DFT results

Task: estimate the r²SCAN result for La1 Ru3 Ta2 in P6/mmm.
Answer: theoretical bandgap 0.00 eV

Task: estimate the r²SCAN result for ordered Ga$_{0.5}$Al$_{0.5}$P in R3m.
Answer: pressure coefficient of the highest-frequency mode 6.3 cm-1/GPa, Gruneisen parameter of the highest phonon mode 1.27, lowest mode gamma of vibrations at 50 cm-1 or higher -1.1 and B 89 GPa